Task: estimate the DFT (r2SCAN) result for Nb12Sn3Te (#47).
Answer: interband contribution to ε2 at 0.5 eV 79, interband contribution to ε2 at 0.75 eV 53, interband contribution to ε2 at 1 eV 41, interband contribution to ε2 at 1.25 eV 39, interband contribution to ε2 at 1.5 eV 36 and interband contribution to ε2 at 2 eV 27

Q: What does DFT (r2SCAN) give for full-Heusler Ru2HfAl?
A: The interband contribution to ε2 at 3 eV is 8.2 and the interband contribution to ε2 at 5 eV is 15.

Task: estimate the DFT (r2SCAN) result for Ca2Rh5SiB2 (#127).
Answer: interband contribution to ε2 at 3 eV 11 and interband contribution to ε2 at 5 eV 7.8

Task: estimate the DFT (r2SCAN) result for Ni3Bi4 (#12).
Answer: interband contribution to ε2 at 3 eV 16 and interband contribution to ε2 at 5 eV 5.7

Task: estimate the DFT (r2SCAN) result for SrCa2Ga6 (#191).
Answer: interband contribution to ε2 at 3 eV 14 and interband contribution to ε2 at 5 eV 6.6

Task: estimate the DFT (r2SCAN) result for Pd5AgAu2 (#55).
Answer: interband contribution to ε2 at 3 eV 10 and interband contribution to ε2 at 5 eV 4.8

Q: What does DFT (r2SCAN) give for IrGa (#12)?
A: The interband contribution to ε2 at 0.5 eV is 44, the interband contribution to ε2 at 0.75 eV is 32, the interband contribution to ε2 at 1 eV is 20, the interband contribution to ε2 at 1.25 eV is 15, the interband contribution to ε2 at 1.5 eV is 16 and the interband contribution to ε2 at 2 eV is 19.

Task: estimate the DFT (r2SCAN) result for MgPd3Sn3 (#148).
Answer: interband contribution to ε2 at 0.5 eV 19, interband contribution to ε2 at 0.75 eV 11, interband contribution to ε2 at 1 eV 9.4, interband contribution to ε2 at 1.25 eV 13, interband contribution to ε2 at 1.5 eV 18 and interband contribution to ε2 at 2 eV 20